Calculated properties

* (101)-oriented tetragonal ZrTi₂Ga₄ surface (I4/mmm, no. 139): r2SCAN Cl adsorption energy (r2SCAN) -1.717 eV